{"compound": "TlCuPO4", "space_group": "C2/c", "method": "r2SCAN", "effective mass of holes at an angle of 9° to [101] [mₑ]": 2.1, "b-axis hole effective mass [mₑ]": 4.9, "effective mass of holes at 27° to the a-axis [mₑ]": 9.7}
{"compound": "La3Pt2NiZnSn2", "space_group": "Amm2", "system": "(010)-oriented surface, 19.4 Å thick film", "method": "HSE06", "near-Fermi-level density of states (DOS, window half-width ≈ 0.2 eV) [states/eV per atom]": 0.528}
{"compound": "ScHfRuRh", "space_group": "P4mm", "method": "r2SCAN", "unscreened free-electron (Drude) plasma energy [eV]": 3.69, "minimum Drude plasma frequency over polarization directions [eV]": 3.22, "lowest plasmon energy ħω_pl [eV]": 12.52, "localised surface plasmon Q factor (−ε_1/ε_2) for 633 nm light": 0.13, "solar-weighted absorptance of an optically thick sample [%]": 45, "daylight transmission at 10 nm thickness [%]": 33}
{"compound": "Sr2Se3", "space_group": "C2/c", "method": "r2SCAN+rVV10", "energy offset between the first and second valence bands [eV]": 0.06}
{"compound": "NaLaUS4", "space_group": "Imma", "method": "r2SCAN+rVV10", "total magnetic moment per atom [Bohr magnetons per atom]": 0.29}
{"compound": "α-Li3N(10-10) on a CdSb-type ZnAs(100) substrate", "method": "r2SCAN+rVV10", "separation work [J/m2]": 0.57, "shortest distance across the interface [Å]": 2.61, "interface dipole [eV]": -1.66}
{"compound": "Al6Ge5", "space_group": "R-3c", "system": "Ga_Ge center, Wyckoff position 18e (0.35, 0, 0.25), at the chemical potential limit most favorable to the defect", "method": "r2SCAN with HSE06 band edges", "defect formation energy of the 0 charge state for E_F at the valence band edge [eV]": 0.63, "defect formation energy of the -1 charge state for E_F at the valence band edge [eV]": 0.63}
{"compound": "Na2Mo2O7", "space_group": "C2/m", "method": "HSE06, of the electrons alone, at long wavelengths", "Δn": 0.106, "refractive index n": 1.638}
{"compound": "Nb2Co2InSb", "space_group": "I-42d", "method": "r2SCAN", "elastic constant C11 [GPa]": 313, "elastic constant C12 [GPa]": 93.4, "elastic constant C13 [GPa]": 94.5, "elastic constant C33 [GPa]": 312, "elastic constant C44 [GPa]": 68.5, "elastic constant C66 [GPa]": 69.0}
{"compound": "Mg4MnAu5", "space_group": "P4/mmm", "method": "r2SCAN + spin-orbit coupling", "anisotropy constant K [MJ/m³]": -1.91, "MCA energy [meV per magnetic atom]": -2.1}
{"compound": "glassy Ca10Mg10Si20O60", "system": "Cr_Mg center, arithmetic mean over sites", "method": "r2SCAN", "remark": "the same calculation in HSE06 failed its lab check; a learned potential made the glass", "E(2+/3+) - E_VBM [eV]": -0.68, "E(+/2+) - E_VBM [eV]": 0.34, "E(0/+) - E_VBM [eV]": 2.31, "E(−/0) - E_VBM [eV]": 4.26, "E(+/3+) - E_VBM [eV]": -0.17}
{"compound": "Mg2SeBr2", "space_group": "R-3m", "system": "at 300 K", "method": "r2SCAN+rVV10", "median free path of the heat carriers [nm]": 19, "v_median of heat-carrying phonons [km s⁻¹]": 2.2, "τ_median of heat-conducting phonons [ps]": 7.9}
{"compound": "MgAg2SiS4", "space_group": "Fmm2", "method": "PBEsol", "theoretical energy gap [eV]": 1.47}
{"compound": "Ti2CS MAX phase", "method": "rVV10", "stiffness matrix element C33 [GPa]": 343, "stiffness matrix element C44 [GPa]": 148, "stiffness matrix element C66 [GPa]": 113}
{"compound": "BaPr2Ti3O10", "space_group": "Cmcm", "method": "r2SCAN", "⟨ħω_LO⟩ [meV]": 59}
{"compound": "Co3PtAl4", "space_group": "P4/mmm", "method": "r2SCAN", "real dielectric function ε_1(633 nm)": 1.4, "dielectric loss factor ε″ at 633 nm wavelength": 13}